First-principles data

r2SCAN meta-GGA predicts that intermetallic Nb12Zn3Sn (Pmmm, No. 47) has a width of hyperbolic range of 0.00 eV and a mean interband ε2 from 800 to 2500 nm of 56.
r2SCAN meta-GGA predicts that Ca2Pd2Ag3 (C2/m) has a width of hyperbolic range of 0.00 eV and a mean interband ε2 from 800 to 2500 nm of 31.